r2SCAN + spin-orbit coupling predicts that holes in ordered Hg0.5Cd0.5Se (#31) (remark: The undoped crystal's own electrons and holes change the coefficient by 10 μV/K or more up to 10¹⁸ per cm³ at 300 K, up to 10¹⁹ at 600 K and up to 10²⁰ at 900 K, and the second set's often at heavier doping and lower temperature too. Those values, of which some even have their sign reversed, hang on the gap, and on giving electrons and holes the same relaxation time. r2SCAN usually makes a gap too narrow. HSE06 gives these bands a gap of 0.56 eV) has a maximum power factor divided by relaxation time at room temperature of 5.4 ×10¹⁰ W/(m K² s), a maximum power factor divided by relaxation time at 600 K of 19 ×10¹⁰ W/(m K² s) and a maximum power factor divided by relaxation time at 900 K of 35 ×10¹⁰ W/(m K² s).
r2SCAN meta-GGA gives Li2UHf2Se6 (#12) a magnetic moment per atom of 0.31 μ_B/atom.
r2SCAN+rVV10 gives Rb2KCdCl5 (#71) an electron effective mass for density of states calculations of 0.49 mₑ, an electron effective density of states (Nc) at room temperature of 8.7e+18 cm⁻³, a ΔE to next CB of 1.22 eV, an effective mass of a hole (m*_h) of 1.7 mₑ, a m_dh* of 6.5 mₑ and an effective DOS N_v (T = 300 K) of 4.1e+20 cm⁻³.
r2SCAN meta-GGA gives Ag2CdGeS4 (Pna21) an average on-site IFC (Ag) of 43 N/m, an average on-site IFC (Cd) of 90 N/m, an average on-site IFC (Ge) of 245 N/m and an average on-site IFC (S) of 136 N/m.
r2SCAN+U predicts that Yb2UTaO6 (#12) has a ρ_calc of 10.36 g/cc.
RPA+ on HSE06's orbitals predicts that germanium interstitial migration in GaP (gallium phosphide) (q = +2) has a migration barrier in all three dimensions of 1.21 eV.
r2SCAN meta-GGA gives Ba2Pt6GeSi (C2/m) a theoretical E_gap of 0.00 eV.
r2SCAN meta-GGA gives LaCuZn (#187) a position of the reflectivity dip of 400 nm and a reflectivity at the dip wavelength of 43 %.
DD-r2SCANH with spin-orbit coupling gives RbInS2 (C2/c) (on the r2SCAN+rVV10 structure) a theoretical direct gap E_g^dir of 4.21 eV.
HSE06+BSE predicts that GeH3F2NOS (#2) (P = 0.5 GPa) has a binding energy of the lowest Q = 0 exciton of 2.381 eV, a first bright exciton energy E_X of 4.843 eV and a 589 nm refractive index with excitonic contributions included of 1.677.
DFT (PBEsol) gives ordered PbS0.4Se0.6 (#71) a θ_D^el of 214.4 K.
r2SCAN with HSE06 band edges predicts that Ni on Ca's site in CaBi2O4 (C2/c) (site 8f at 0.21 0.21 0.34, in the growth that favours it most) has a defect formation energy ΔH_D,q (q = +2, E_F = E_V) of -1.16 eV, a defect formation energy ΔH_D,q (q = +1, E_F = E_V) of -0.64 eV, a defect formation energy ΔH_D,q (q = 0, E_F = E_V) of 0.67 eV, a defect formation energy ΔH_D,q (q = -1, E_F = E_V) of 4.45 eV and a defect formation energy ΔH_D,q (q = -2, E_F = E_V) of 8.62 eV.
HSE06 with r2SCAN's spin-orbit shift predicts that In2Se3-oct on ZrNI (remark: unreliable, as it has next to no gap) has a theoretical band gap of ZrNI of 1.17 eV and a theoretical band gap of In2Se3-oct of 1.50 eV.
HSE06 hybrid DFT gives glassy silicon aluminum oxynitride (Si0.57Al0.43O1.027N0.506) (remark: a learned potential made the glass) a theoretical electronic band gap taking tail states into account of 4.298 eV.
r2SCAN+rVV10 gives a film of cubic cadmium sulfide (100) on platinum diarsenide (100) a separation work of 0.94 J/m2, a d_min (film–substrate) of 2.56 angstrom and an interfacial dipole energy of -0.81 eV.
DFT-LDA predicts that a slab model of the (001) surface of ScZrBi (~8 Å thick, indexed on the ordered crystal's axes, outermost Sc replaced by Hf) has a mean density of states in a window of roughly ±0.2 eV centred on E_F of 1.132 states/eV per atom.
r2SCAN+rVV10 gives ordered Ba0.5Sr0.5S (#123) a second-order elastic constant C11 of 87.5 GPa, a second-order elastic constant C12 of 44.2 GPa, a second-order elastic constant C13 of 17.7 GPa, a second-order elastic constant C33 of 115 GPa, a second-order elastic constant C44 of 22.2 GPa and a second-order elastic constant C66 of 48.1 GPa.
r2SCAN+rVV10 predicts that GeTeBr (#12) has a heat of formation of -0.28 eV per atom.
the study of adsorption in BEEF-vdW (on RPBE's structures) predicts that the (01-12) facet of ScTa2C3 (#164) (slab: large) has a standard deviation of the hydrogen adsorption energy over the BEEF-vdW ensemble of 0.10 eV.
r2SCAN meta-GGA gives Ir2Ta9S6 (#189) a heat of formation of -0.87 eV per atom.
r2SCAN+rVV10 predicts that C18H14N4O2S (#2) has a principal component of the electric field gradient at the sulfur site of -23.3 ×10²¹ V/m², a (V_xx − V_yy)/V_zz at the S site of 0.85, a S NQCC (absolute value) of 39.1 MHz and a max. NQR freq. (S) of 21.8 MHz.
HSE06 hybrid DFT predicts that YGe2 (P6/mmm) has a theoretical E_gap of 0.00 eV. As measured, YGe2 (Cc (tetragonal), I41/amd) has a band gap of 0 eV (a metal, no gap).
r2SCAN+rVV10 gives K2NpZr2S6 (#12) an avg. Bader vol. (K) of 21.2 Å3, an avg. Bader vol. (Np) of 20.2 Å3, an avg. Bader vol. (Zr) of 13.1 Å3 and an avg. Bader vol. (S) of 31.2 Å3.
r2SCAN shifted to the HSE06 gap predicts that Li2PaRuO6 (#148) has an ordinary refractive index at 589 nm of 2.56 and a refractive index n in the crystallographic c direction at λ = 589 nm of 2.62.